Compound & Space group & Theory & ΔE$_{hull}$ [meV per atom] & Atomisation energy per atom [eV/atom] & D(E$_F$) [per eV per atom] & Bare electronic specific heat coefficient γ [mJ/(mol K²)] & Volumetric mass density [g/cm^3] & SOC-corrected formation energy [eV/atom] \\
\hline
La2Ag2Sn3 & Cmcm & DFT (r2SCAN) & 9 & 3.99 & 0.26 & 4.27 & 7.64 & -0.655 \\